First-principles data

When PdSiSe in Pca21 is calculated with r²SCANh, the volume of the unit cell (12 atoms) is 212.2 Å³.